First-principles data

Compound  Space group  Theory  Remark  Energy of mixing from Pt and Rh in the Fm-3m structure [meV/atom]
cubic RhPt₃  Pm-3m  DFT (LDA)  doubtful: it includes the strain energy of another functional's geometry  -8.100